Calculated properties

We ran DFT (LDA) on Cu1 Np1 Se2 in P2_1/c and found that its magnetic moment is 4.00 μB/formula unit.